Calculated properties

r2SCAN+rVV10 predicts that trigonal RbNaCd2Sb2 [No. 164] has an energy above hull of 18 meV/atom, a cohesive energy of 2.16 eV/atom, a density of 5.24 g/cm³ and a formation energy with spin-orbit coupling of -0.454 eV/atom.